Computed values

Task: estimate the r2SCAN+rVV10 result for Al2TeS2 in #109.
Answer: cell volume V (20 atoms) 503.4 Å³ and volume per atom 25.17 Å³

Q: What does GGA-PBEsol give for TaNb3N4 in #12?
A: The cell volume V is 168.5 Å³ and the number of formula units Z is 2.

Task: estimate the PET-OMat-S (machine-learned potential) result for Ru4Ni5Pt in #38.
Answer: cell volume V (20 atoms) 250.6 Å³

Q: What does PET-OMat-S (machine-learned potential) give for Bi2SbTe3 in #164 (remark: doubtful: it relaxed to a cell whose proportions differ from the given one's by over 8%)?
A: The cell volume V is 191.9 Å³ and the number of formula units Z is 1.